Computed values

ScTaCo<sub>2</sub>Sb<sub>2</sub> in Pmn2<sub>1</sub> / r²SCAN + SOC (remark: The undoped crystal's own electrons and holes change the coefficient by 10 μV/K or more up to 10¹⁹ per cm³ at 900 K, and the second set's often at heavier doping and lower temperature too. Those values hang on the gap, and on giving electrons and holes the same relaxation time. HSE06 gives these bands a gap of 1.21 eV) / Seebeck coefficient S of the undoped material at 600 K: -36 μV/K / Seebeck coefficient S of the undoped material at 900 K: -137 μV/K
Li<sub>3</sub>RhH<sub>4</sub> in Cmcm / r²SCAN + SOC (remark: The undoped crystal's own electrons and holes change the coefficient by 10 μV/K or more up to 10¹⁹ per cm³ at 600 K and up to 10²⁰ at 900 K, and the second set's often at heavier doping and lower temperature too. Those values, of which some even have their sign reversed, hang on the gap, and on giving electrons and holes the same relaxation time. r2SCAN usually makes a gap too narrow. HSE06 gives these bands a gap of 1.00 eV) / c-axis Seebeck coefficient α<sub>c</sub> (undoped, T = 300 K): -742 μV/K / c-axis Seebeck coefficient α<sub>c</sub> (undoped, T = 600 K): -400 μV/K / c-axis Seebeck coefficient α<sub>c</sub> (undoped, T = 900 K): -316 μV/K
La<sub>3</sub>Ta<sub>2</sub>N<sub>5</sub>Se<sub>2</sub> in I4/mmm / r²SCAN + SOC (remark: The undoped crystal's own electrons and holes change the coefficient by 10 μV/K or more up to 10¹⁹ per cm³ at 600 K and up to 10²⁰ at 900 K, and the second set's often at heavier doping and lower temperature too. Those values, of which some even have their sign reversed, hang on the gap, and on giving electrons and holes the same relaxation time. r2SCAN usually makes a gap too narrow. HSE06 gives these bands a gap of 0.72 eV) / Seebeck coefficient S of the undoped material at room temperature: -211 μV/K / Seebeck coefficient S of the undoped material at 600 K: -142 μV/K / Seebeck coefficient S of the undoped material at 900 K: -98 μV/K
AgCd<sub>2</sub>AlO<sub>4</sub> in I-42m / HSE06 + SOC / a-axis Seebeck coefficient α<sub>a</sub> (undoped, T = 900 K): -507 μV/K / c-axis Seebeck coefficient α<sub>c</sub> (undoped, T = 900 K): -744 μV/K
ThAs<sub>2</sub> in Pnma / r²SCAN + SOC (remark: The undoped crystal's own electrons and holes change the coefficient by 10 μV/K or more up to 10²⁰ per cm³ at 300 K, up to 10²⁰ at 600 K and up to 10²⁰ at 900 K, and the second set's often at heavier doping and lower temperature too. Those values hang on the overlap, and on giving electrons and holes the same relaxation time. r2SCAN can close a real gap. HSE06 gives these bands no gap) / a-axis Seebeck coefficient α<sub>a</sub> (undoped, T = 300 K): 3 μV/K / a-axis Seebeck coefficient α<sub>a</sub> (undoped, T = 600 K): -8 μV/K / a-axis Seebeck coefficient α<sub>a</sub> (undoped, T = 900 K): -15 μV/K / S<sub>b</sub> (undoped, 300 K): 40 μV/K / S<sub>b</sub> (undoped, 600 K): 56 μV/K / S<sub>b</sub> (undoped, 900 K): 48 μV/K
alpha-Mg<sub>3</sub>Bi<sub>2</sub> in P-3m1 / HSE06 + SOC / a-axis Seebeck coefficient α<sub>a</sub> (undoped, T = 300 K): -45 μV/K / a-axis Seebeck coefficient α<sub>a</sub> (undoped, T = 600 K): -76 μV/K / a-axis Seebeck coefficient α<sub>a</sub> (undoped, T = 900 K): -96 μV/K / c-axis Seebeck coefficient α<sub>c</sub> (undoped, T = 300 K): -23 μV/K / c-axis Seebeck coefficient α<sub>c</sub> (undoped, T = 600 K): -37 μV/K / c-axis Seebeck coefficient α<sub>c</sub> (undoped, T = 900 K): -45 μV/K
YRhTe in F-43m / HSE06 + SOC / Seebeck coefficient S of the undoped material at 600 K: 148 μV/K / Seebeck coefficient S of the undoped material at 900 K: 74 μV/K
PrCoAl<sub>4</sub> in Pmma / r²SCAN + SOC (remark: The undoped crystal's own electrons and holes change the coefficient by 10 μV/K or more up to 10²¹ per cm³ at 300 K, up to 10²¹ at 600 K and up to 10²¹ at 900 K, and the second set's often at heavier doping and lower temperature too. Those values, of which some even have their sign reversed, hang on the overlap, and on giving electrons and holes the same relaxation time. In the DFT code and without spin-orbit coupling, HSE06 gives these bands no gap) / a-axis Seebeck coefficient α<sub>a</sub> (undoped, T = 300 K): -12 μV/K / a-axis Seebeck coefficient α<sub>a</sub> (undoped, T = 600 K): -22 μV/K / a-axis Seebeck coefficient α<sub>a</sub> (undoped, T = 900 K): -24 μV/K / S<sub>b</sub> (undoped, 300 K): -2 μV/K / S<sub>b</sub> (undoped, 600 K): 1 μV/K / S<sub>b</sub> (undoped, 900 K): 7 μV/K
IrSbP in P21/c / r²SCAN + SOC (remark: The undoped crystal's own electrons and holes change the coefficient by 10 μV/K or more up to 10¹⁸ per cm³ at 900 K, and the second set's often at heavier doping and lower temperature too. Those values hang on the gap, and on giving electrons and holes the same relaxation time. r2SCAN usually makes a gap too narrow. HSE06 gives these bands a gap of 1.39 eV) / Seebeck coefficient along the most conductive principal axis at 600 K without doping: 598 μV/K / Seebeck coefficient along the most conductive principal axis at 900 K without doping: 401 μV/K / intrinsic thermopower along the second most conductive direction at 600 K: 409 μV/K / intrinsic thermopower along the second most conductive direction at 900 K: 249 μV/K / 600 K undoped thermopower along the axis of third-highest σ: 185 μV/K / 900 K undoped thermopower along the axis of third-highest σ: 91 μV/K
As<sub>2</sub>Se<sub>3</sub> in P-3m1 / r²SCAN + SOC (remark: The undoped crystal's own electrons and holes change the coefficient by 10 μV/K or more up to 10¹⁸ per cm³ at 600 K and up to 10¹⁹ at 900 K, and the second set's often at heavier doping and lower temperature too. Those values, of which some even have their sign reversed, hang on the gap, and on giving electrons and holes the same relaxation time. r2SCAN usually makes a gap too narrow. HSE06 gives these bands a gap of 0.83 eV) / Seebeck coefficient S of the undoped material at 600 K: -187 μV/K / Seebeck coefficient S of the undoped material at 900 K: -110 μV/K
In<sub>2</sub>SnS in I-42d / r²SCAN + SOC (remark: The undoped crystal's own electrons and holes change the coefficient by 10 μV/K or more up to 10¹⁹ per cm³ at 300 K, up to 10²⁰ at 600 K and up to 10²⁰ at 900 K, and the second set's often at heavier doping and lower temperature too. Those values, of which some even have their sign reversed, hang on the gap, and on giving electrons and holes the same relaxation time. r2SCAN can close a real gap. HSE06 gives these bands a gap of 0.25 eV) / Seebeck coefficient S of the undoped material at room temperature: -60 μV/K / Seebeck coefficient S of the undoped material at 600 K: -65 μV/K / Seebeck coefficient S of the undoped material at 900 K: -68 μV/K
Tl<sub>2</sub>CdSnTe<sub>4</sub> in I-42m / r²SCAN + SOC (remark: The undoped crystal's own electrons and holes change the coefficient by 10 μV/K or more up to 10¹⁸ per cm³ at 600 K and up to 10¹⁹ at 900 K, and the second set's often at heavier doping and lower temperature too. Those values, of which some even have their sign reversed, hang on the gap, and on giving electrons and holes the same relaxation time. r2SCAN usually makes a gap too narrow. HSE06 gives these bands a gap of 0.68 eV) / a-axis Seebeck coefficient α<sub>a</sub> (undoped, T = 300 K): -146 μV/K / a-axis Seebeck coefficient α<sub>a</sub> (undoped, T = 600 K): -86 μV/K / a-axis Seebeck coefficient α<sub>a</sub> (undoped, T = 900 K): -74 μV/K / c-axis Seebeck coefficient α<sub>c</sub> (undoped, T = 300 K): -801 μV/K / c-axis Seebeck coefficient α<sub>c</sub> (undoped, T = 600 K): -442 μV/K / c-axis Seebeck coefficient α<sub>c</sub> (undoped, T = 900 K): -296 μV/K
YRh3Si2 in P6/mmm / r²SCAN + SOC (remark: The undoped crystal's own electrons and holes change the coefficient by 10 μV/K or more up to 10²¹ per cm³ at 300 K, up to 10²¹ at 600 K and up to 10²¹ at 900 K, and the second set's often at heavier doping and lower temperature too. Those values, of which some even have their sign reversed, hang on the overlap, and on giving electrons and holes the same relaxation time. HSE06 gives these bands no gap) / a-axis Seebeck coefficient α<sub>a</sub> (undoped, T = 300 K): -7 μV/K / a-axis Seebeck coefficient α<sub>a</sub> (undoped, T = 600 K): -14 μV/K / a-axis Seebeck coefficient α<sub>a</sub> (undoped, T = 900 K): -21 μV/K / c-axis Seebeck coefficient α<sub>c</sub> (undoped, T = 300 K): -2 μV/K / c-axis Seebeck coefficient α<sub>c</sub> (undoped, T = 600 K): -3 μV/K / c-axis Seebeck coefficient α<sub>c</sub> (undoped, T = 900 K): -3 μV/K
La<sub>6</sub>CrO<sub>12</sub> in R-3 / r²SCAN + SOC (remark: The undoped crystal's own electrons and holes change the coefficient by 10 μV/K or more up to 10¹⁹ per cm³ at 900 K, and the second set's often at heavier doping and lower temperature too. Those values hang on the gap, and on giving electrons and holes the same relaxation time. r2SCAN usually makes a gap too narrow. HSE06 gives these bands a gap of 2.03 eV; The holes are so heavy that they may hop rather than move in bands, which the calculation assumes) / a-axis Seebeck coefficient α<sub>a</sub> (undoped, T = 600 K): 736 μV/K / a-axis Seebeck coefficient α<sub>a</sub> (undoped, T = 900 K): 539 μV/K / c-axis Seebeck coefficient α<sub>c</sub> (undoped, T = 600 K): 537 μV/K / c-axis Seebeck coefficient α<sub>c</sub> (undoped, T = 900 K): 449 μV/K
chalcopyrite MgSiAs<sub>2</sub> / r²SCAN + SOC / Seebeck coefficient S of the undoped material at 900 K: -295 μV/K
CuMg<sub>2</sub>InSe<sub>4</sub> in Cm / HSE06 + SOC / Seebeck coefficient along the most conductive principal axis at 600 K without doping: -316 μV/K / Seebeck coefficient along the most conductive principal axis at 900 K without doping: -223 μV/K / intrinsic thermopower along the second most conductive direction at 600 K: -778 μV/K / intrinsic thermopower along the second most conductive direction at 900 K: -536 μV/K / 600 K undoped thermopower along the axis of third-highest σ: -840 μV/K / 900 K undoped thermopower along the axis of third-highest σ: -544 μV/K